DFT-r2SCAN run on HgZnCdSe3 (space group #9), +2% strain applied along the [010] axis finished: min. optical phonon freq. at Γ (imag. as negative) = 26.57 cm⁻¹
DFT-r2SCAN run on InGa2N2As (space group #156), at a pressure of 5 GPa finished: min. optical phonon freq. at Γ (imag. as negative) = 57.05 cm⁻¹
DFT-r2SCAN run on ordered Cd0.25Zn0.75Te0.25S0.25Se0.5 (space group #38) finished: min. optical phonon freq. at Γ (imag. as negative) = 29.69 cm⁻¹
vdW-DF3-opt2 run on TiRh3 (space group Pm-3m) finished: min. optical phonon freq. at Γ (imag. as negative) = 169.4 cm⁻¹